Calculated properties

r²SCAN with spin–orbit coupling predicts that V3AuC (Pm-3m) has a magnetic anisotropy constant of 0.67 MJ/m³ and a magnetic anisotropy energy of 0.091 meV per magnetic atom.

r²SCAN with spin–orbit coupling gives tetragonal LaY<sub>2</sub>MgCo (P4/mmm) a magnetic anisotropy constant of -0.018 MJ/m³ and a magnetic anisotropy energy of -0.016 meV per magnetic atom.

r²SCAN with spin–orbit coupling gives cubic NbCoRhZn (F-43m) a magnetic anisotropy constant of 0.00 MJ/m³ and a magnetic anisotropy energy of 0.00 meV per magnetic atom.

r²SCAN with spin–orbit coupling predicts that tetragonal Zr<sub>5</sub>Cr (P4/mmm) has a magnetic anisotropy constant of 0.24 MJ/m³ and a magnetic anisotropy energy of 0.20 meV per magnetic atom.

r²SCAN with spin–orbit coupling gives orthorhombic MnTi<sub>2</sub>NbO<sub>8</sub> (Cmmm) a magnetic anisotropy constant of 0.80 MJ/m³ and a magnetic anisotropy energy of 0.65 meV per magnetic atom.

r²SCAN with spin–orbit coupling predicts that monoclinic K<sub>3</sub>Na<sub>3</sub>CrBr<sub>8</sub> (C2/m) has a magnetic anisotropy constant of 0.065 MJ/m³, a magnetic anisotropy energy of 0.19 meV per magnetic atom and a spin magnetisation of 0.10 T.

Experiment gives CoPt (L1_0) a magnetic anisotropy constant of 4.9 MJ/m³ (uniaxial Ku). Experiment gives CoPt (L1_0, P4/mmm) a saturation magnetisation of 1.01 T (298 K). r²SCAN with spin–orbit coupling predicts that tetragonal CoPt (P4/nmm) has a magnetic anisotropy constant of -6.55 MJ/m³, a magnetic anisotropy energy of -1.1 meV per magnetic atom and a spin magnetisation of 1.03 T.

r²SCAN with spin–orbit coupling gives V2FeRu3 (P4/mmm) a magnetic anisotropy constant of -1.03 MJ/m³, a magnetic anisotropy energy of -0.51 meV per magnetic atom and a spin magnetisation of 0.52 T.